Formula  Symmetry  System  Theory  Result
PbCo2SbO6  R3  -  HSE  magnitude of the largest Co magnetic moment within atomic spheres 2.58 μ_B
Mn6Fe7  R-3m, #166  (10-14) surface plane  r²SCAN  work function Φ 4.13 eV